Simulation summary

Crystal & Symmetry & System & Method & Remark & Result \\
\hline
rhombohedral Cu1 O3 Ta1 & R-3, rhombohedral & free carriers (electrons) & r²SCAN with spin–orbit coupling & The undoped crystal's own electrons and holes change the coefficient by 10 μV/K or more up to 10¹⁸ per cm³ at 900 K, and the second set's often at heavier doping and lower temperature too. Those values hang on the gap, and on giving electrons and holes the same relaxation time. r2SCAN usually makes a gap too narrow. HSE06 gives these bands a gap of 2.93 eV & Seebeck coefficient (1e+18 cm⁻³ doping, 300 K) -768 μV/K; Seebeck coefficient (1e+19 cm⁻³ doping, 300 K) -570 μV/K; Seebeck coefficient (1e+20 cm⁻³ doping, 300 K) -372 μV/K; Seebeck coefficient (1e+21 cm⁻³ doping, 300 K) -178 μV/K \\
hexagonal Cd1 Sb1 Ti4 & P-6m2, hexagonal & - & mBEEF & - & average DOS within approximately ±0.2 eV of the Fermi level 0.979 states/eV per atom \\